DFT results

We ran r2SCAN on MgRh₁₄Ir [P4/mmm] and found that its principal component of the electric field gradient at the magnesium site is -0.09 ×10²¹ V/m², its asymmetry parameter η of the Mg EFG tensor is 0.00, its magnitude of CQ(Mg) is 0.455 MHz and its frequency of the uppermost Mg NQR line is 0.137 MHz.

We ran HSE06 on Sc₂CS [R3̄m] and found that its computed bandgap energy is 0.2 eV.

We ran MACE-MPA-0 (machine-learned potential) on CsNaCdO₂ [C2/m] and found that its lowest q = 0 optical phonon frequency ν_opt (minus sign if imaginary) is 37.72 cm-1.

When RbOH [Cmc2₁] is calculated with HSE06, the high-frequency dielectric constant is 2.41, the optical refractive index is 1.55, the linear birefringence is 0.006, the sub-bandgap reflectance is 0.047 and the electronic polarizability αe is 3.59 Å³ per formula unit.

We ran r2SCAN, initial state alone on wurtzstannite Cu₂CdGeS₄ (element: Cu) and found that its site-averaged Cu 2p3/2 BE (initial-state approximation) is 931.33 eV and its site-to-site spread (max − min) of Cu 2p3/2 binding energies in the initial-state approximation is 0.00 eV.

We ran r2SCAN on Ca₂MgAgN [P4/mmm] and found that its Ca 3d contribution to N(EF) in states per eV per Ca atom is 0.43, its Ag 4d contribution to N(EF) in states per eV per Ag atom is 0.017 and its N 2p contribution to N(EF) in states per eV per N atom is 0.17.

When LaCrC₂ [Amm2] is calculated with r2SCAN (remark: metallic, and in good metals electrons carry most of the heat), the B/G is 2.00, the longitudinal elastic wave velocity (vl) is 5.89 km s⁻¹, the speed of sound (transverse waves) is 3.23 km s⁻¹, the average elastic wave velocity vm is 3.60 km s⁻¹, the ΘD is 436 K and the κ_min is 1.1 W m⁻¹ K⁻¹.

When BiAlO₃ [R3̄] is calculated with r2SCAN+rVV10, the B/G is 1.38, the longitudinal elastic wave velocity (vl) is 3.85 km s⁻¹, the speed of sound (transverse waves) is 2.33 km s⁻¹, the average elastic wave velocity vm is 2.58 km s⁻¹, the ΘD is 318 K and the κ_min is 0.81 W m⁻¹ K⁻¹.

We ran r2SCAN+U on Ba₂SnVO₆ [I4/mmm] and found that its average QTAIM atomic volume of Ba is 20.7 Å3, its average QTAIM atomic volume of Sn is 9.6 Å3, its average QTAIM atomic volume of V is 7.0 Å3 and its average QTAIM atomic volume of O is 12.4 Å3.

When KSbO3-type KBiO₃ is calculated with r2SCAN shifted to the HSE06 gap, the direct contribution to the absorption coefficient at 589 nm is 0.00 per μm and the theoretical maximum power conversion efficiency of a 0.5 μm thick solar cell from direct absorption is 10.1 %.

When bcc Cr(110) grown on orthorhombic TiSi(110) is calculated with r2SCAN+rVV10, the ideal work of separation is 3.54 J/m2, the shortest film–substrate distance is 2.35 angstrom and the interfacial contact potential is 0.68 eV.

We ran r2SCAN on ScHfFeCo [P4mm] and found that its imaginary part of the dielectric constant due to interband transitions at 3 eV is 20 and its imaginary part of the dielectric constant due to interband transitions at 5 eV is 11.

When CsICl₂ [R3̄m] is calculated with r2SCAN+rVV10, the VB1–VB2 splitting is 0.00 eV.

When Ti₃TaN [C2/m] is calculated with r2SCAN, the elastic constant C46 is 11.2 GPa.

We ran r2SCAN+rVV10 with HSE06 band edges on cubic Ge(110) with a tetragonal Rb₂HgO₂(001) overlayer, lattice match 3 and found that its valence band discontinuity ΔEv (positive if higher in the film) is -0.830 eV and its conduction band discontinuity ΔEc (positive if higher in the film) is 1.89 eV.

We ran PBEsol on TiTaCSi [Pmm2] and found that its Debye temperature from elastic constants is 426.1 K.

We ran PBEsol+DMFT on Sc₂Mn₂CSi₂ [I4/mmm] and found that its highest long-lived on-site d-electron moment in the paramagnetic (PM) phase is 1.457 Bohr magnetons, its max. instantaneous d moment is 2.411 Bohr magnetons and its mass enhancement factor is 2.343.

We ran HSE06 on the random-alloy phase of Al₀.₆₂₂In₀.₃₇₈Sb [F4̄3m] and found that its computed bandgap energy is 1.5 eV.

We ran r2SCAN+rVV10 on GaGeTe [R3̄m] and found that its distance to the convex hull is 0.0 meV/atom, its cohesive energy Ec is 3.48 eV/atom, its D_calc is 5.40 g/cm^3 and its DFT+SOC formation energy is -0.275 eV/atom. Measurements on it find a density of 5.46 g/cm³ (rhombohedral, calculated from lattice parameters, X-ray).

When the Cr_Cu defect in CuGeAsS [R3m] (growth conditions giving the lowest defect formation energy) is calculated with r2SCAN with HSE06 band edges (remark: further charges may be stable), the formation energy (charge +1, Fermi level at VBM) is 1.07 eV.

When CsSb₂ [C2/m] is calculated with r2SCAN+rVV10, the hole effective mass along [010] is 0.19 m₀, the hole effective mass at 8° from the a axis is 0.40 m₀ and the hole effective mass at 8 degrees from the direction perpendicular to the ab plane is 2.3 m₀.

When La₃RuAl₃Si₂ [P6̄2m] is calculated with r2SCAN, the unscreened free-electron (Drude) plasma energy is 2.75 eV, the minimum Drude plasma frequency over polarization directions is 2.56 eV, the position of the lowest plasmon resonance is 13.83 eV, the total solar absorptance of an opaque surface is 50 %, the VLT (10 nm film) is 18 % and the energy width ΔE of the hyperbolic window is 0.00 eV.

When Ti₆O₁₁(OH)₂ [C2/m] is calculated with r2SCAN, the elastic constant C46 is 2.0 GPa.

When Ti₄CO₅ [C2/m] is calculated with r2SCAN+U, the plasma frequency ωp is 2.52 eV, the vF,rms is 2.97 ×10⁵ m/s, the product of electrical resistivity ρ and carrier mean free path λ is 27.7 ×10⁻¹⁶ Ω m², the ωp,min is 1.06 eV, the maximum plasma energy ħω_p is 3.32 eV and the ρ0λ along the best axis is 16.3 ×10⁻¹⁶ Ω m².

We ran HSE06+D3 on NaCl-type BaPo and found that its computed minimum direct band gap is 2.43 eV, its computed band gap with SOC is 1.14 eV, its D_calc is 6.62 g/cm^3 and its E_compound − E_competing phases is -280 meV/atom. Experimentally, it has a density of 6.3 g/cm³ (halite type).

We ran PBEsol+DMFT on Mo₄ZnGeC₂ [P6̄m2] and found that its computed bandgap energy is 0.0 eV.

We ran r2SCAN+rVV10 on F-43m NbFeSb(110) on Fddd Sc2S3(001) and found that its ideal work of separation is 1.23 J/m2, its shortest film–substrate distance is 2.30 angstrom and its interfacial dipole shift is -0.279 eV.

When TaO [R3̄m] is calculated with HSE06 (remark: without LO-TO splitting), the top zone-centre optical mode is 367 cm-1.

When CaAuInGa [Cmc21] is calculated with r2SCAN, the bulk modulus is 68 GPa.

When W [P6/mmm] is calculated with PBEsol, the lowest q = 0 optical phonon frequency ν_opt (minus sign if imaginary) is -207.0 cm-1.

We ran r2SCAN+U shifted to the HSE06 gap on BaAgCoF6 [P1] and found that its lowest photon energy with direct absorption coefficient α_dir ≥ 1 μm⁻¹ is 3.38 eV, its computed energy difference ΔE (absorption onset minus band gap) is 0.03 eV, its lowest photon energy with direct absorption coefficient α_dir ≥ 10 μm⁻¹ is 5.29 eV, its direct contribution to the absorption coefficient at 589 nm is 0.00 per μm and its theoretical maximum power conversion efficiency of a 0.5 μm thick solar cell from direct absorption is 1.8 %.

When Ag5MgS4 [Immm] is calculated with r2SCAN (remark: elastically unstable), the elastic constant C44 is 24.1 GPa, the elastic constant C55 is 12.5 GPa and the elastic constant C66 is -19.9 GPa.